DFT results

Crystal  Symmetry  Method  Result
intermetallic Zr2TiAu  P42/mmc, tetragonal  DFT-PBEsol  volume of the conventional unit cell 151.2 Å³; number of atoms in the cell 8
Hg2Mg5S6Se  Imm2, orthorhombic  DFT-PBEsol  volume of the conventional unit cell (28 atoms) 666.6 Å³; volume per atom 23.81 Å³
PNO  P-4, tetragonal  DFT-r2SCAN  volume of the conventional unit cell 149.4 Å³; number of atoms in the cell 12
magnesium platinum silicide (Mg2PtSi)  P63/mmc, hexagonal  DFT (LDA)  volume of the conventional unit cell (Z = 2) 131.1 Å³; volume per atom 16.38 Å³
C10H24As2O4  C2/m, monoclinic  rVV10  volume of the conventional unit cell (Z = 2) 763.1 Å³; volume per atom 9.539 Å³
MnHfN2  P3m1  DFT-r2SCAN  volume of the conventional unit cell 49.04 Å³; number of atoms in the cell 4
TiTeSe  P2/m, monoclinic  r²SCAN+rVV10  volume of the conventional unit cell (Z = 2) 149.1 Å³
rubidium potassium sodium bromide (RbKNaBr3)  P21/m, monoclinic  r²SCAN+rVV10  volume of the conventional unit cell (Z = 2) 407.5 Å³
lanthanum indium sulfide (LaInS2)  R-3m, rhombohedral  DFT-PBE  volume of the conventional unit cell (hexagonal axes, Z = 3) 351.4 Å³
tin oxide (SnO2)  P3221, trigonal  DFT-PBE  volume of the conventional unit cell (Z = 3) 165.0 Å³; volume per atom 18.33 Å³
RhLiTlKF6  F-43m, cubic  DFT (LDA)  volume of the conventional unit cell 500.8 Å³; number of formula units Z 4
scandium aluminum nitride (Sc4Al3N7)  R-3m, rhombohedral  PET-OMat-S (machine-learned potential)  volume of the conventional unit cell (hexagonal axes) 428.7 Å³; number of formula units Z 3; volume per atom 10.21 Å³
InBPAs  P3m1, trigonal  DFT-PBEsol  volume of the conventional unit cell (Z = 1) 76.28 Å³
HfZrSn2As2  P4mm  DFT-r2SCAN  volume of the conventional unit cell 129.6 Å³; number of formula units Z 1; volume per atom 21.60 Å³
NiZr2SbP  P63/mmc, hexagonal  DFT-PBEsol  volume of the conventional unit cell (10 atoms) 179.9 Å³; volume per atom 17.99 Å³
Ga4Se3S  P3m1, trigonal  PBE+D3(BJ)  volume of the conventional unit cell (8 atoms) 190.0 Å³